DFT results

- rhombohedral Cd₅S₃Se₂ (R3m): PET-OMat-S (machine-learned potential) unit-cell volume (hexagonal axes) 828.1 Å³, number of formula units Z 3
- Ge-IV: TPSS unit cell volume 346.7 Å³, number of atoms in the cell 16
- tetragonal PbSnSeTe (P4/mmm): DFT-PBE unit cell volume 127.4 Å³, number of formula units Z 1
- tetragonal TiMnLaGe₂ (I4̄m2): DFT-PBEsol unit-cell volume (Z = 2) 187.5 Å³
- triclinic C₁₈H₂₀N₄ (P1̄): r2SCAN+rVV10 unit-cell volume 368.3 Å³, number of atoms in the cell 42
- orthorhombic Mg₂BaLi₄ (Cmmm): r2SCAN+rVV10 volume of the unit cell (Z = 2) 401.4 Å³
- tetragonal Ni₂LaSi₂ (I4/mmm): DFT-PBEsol cell volume V (Z = 2) 158.7 Å³, volume per atom 15.87 Å³
- Sc4Ga4Ti8TaNb3Sb4O48 (Cm): DFT-r2SCAN conventional cell volume 1588 Å³, number of formula units Z 2
- tetragonal CdZnS₂ (I4̄2d): DFT-PBEsol unit cell volume 348.2 Å³, number of atoms in the cell 16
- monoclinic Ca₆SeTe₅ (C2/m): MACE-MPA-0 (machine-learned potential) unit cell volume 760.9 Å³, number of formula units Z 2
- HfTaAu (P4/nmm): DFT-r2SCAN unit cell volume (6 atoms) 113.0 Å³, volume per atom 18.84 Å³
- orthorhombic AlLaO₃ (Imma): DFT-r2SCAN unit cell volume 218.2 Å³, number of atoms in the cell 20
- hexagonal Cd₃N (P6̄m2): DFT-PBEsol unit-cell volume (4 atoms) 69.93 Å³
- Mn3Cr5Co (Imm2): MACE-MPA-0 (machine-learned potential) cell volume (18 atoms) 209.4 Å³, volume per atom 11.63 Å³
- tetragonal Al₂InScN₄ (I4̄2m): DFT-PBE conventional cell volume 205.0 Å³, number of atoms in the cell 16, volume per atom 12.81 Å³
- monoclinic ZnNa₂SiO₄ (Pc): DFT-r2SCAN unit cell volume (Z = 2) 199.5 Å³, volume per atom 12.47 Å³
- orthorhombic Au₄BaRb₂ (Immm): DFT-r2SCAN unit cell volume (14 atoms) 456.1 Å³, volume per atom 32.58 Å³
- monoclinic Pt₂HfSSe₅ (Cm): rev-vdW-DF2 volume of the conventional unit cell (18 atoms) 399.9 Å³
- monoclinic Ta₃Ca₂KO₁₀ (P2₁/m): DFT-r2SCAN unit cell volume (64 atoms) 890.2 Å³
- monoclinic Ba₄IrO₈ (P2₁/m): DFT-r2SCAN cell volume (26 atoms) 415.5 Å³
- rhombohedral Al₃GaInAs₅ (R3m): DFT-r2SCAN cell volume (hexagonal axes) 717.7 Å³, number of formula units Z 3
- AgAu3S2 (R-3m): vdW-DF3-opt2 cell volume V (hexagonal axes) 416.2 Å³, number of formula units Z 3
- La2Ag3In (Cm): PET-OMat-S (machine-learned potential) unit cell volume (12 atoms) 306.3 Å³
- Sr2Cu3ZnSb4 (P-4m2): DFT-r2SCAN unit cell volume (Z = 1) 230.5 Å³
- cubic BiK₃Se₃ (P2₁3): r2SCAN+rVV10 unit-cell volume 908.6 Å³, number of atoms in the cell 28
- rhombohedral Zn₅Mg₂O₇ (R3m): MACE-MPA-0 (machine-learned potential) unit-cell volume (hexagonal axes, 42 atoms) 519.3 Å³
- Ga2AlN3 (P3m1): PET-OMAD-S (machine-learned potential) unit cell volume 132.9 Å³, number of atoms in the cell 12
- orthorhombic Ir₃Co₃Nb₂ (Fmmm): DFT-r2SCAN conventional cell volume (32 atoms) 429.9 Å³
- tetragonal Y₂SiCrO₈ (I4̄): MACE-MPA-0 (machine-learned potential) cell volume (Z = 2) 282.4 Å³
- cubic IrCuHf₂ (Fm3̄m): DFT-r2SCAN volume of the conventional unit cell (16 atoms) 272.8 Å³
- BaPbRu2O6 (I-42m): DFT-PBE unit cell volume (Z = 2) 260.0 Å³, volume per atom 13.00 Å³
- W2Si (P-31m): TM unit cell volume 157.2 Å³, number of atoms in the cell 9